Formula, Symmetry, Method, Total spin moment [μB per formula unit]
EuPt4Ge12, Im-3, DFT-r2SCAN, 0.00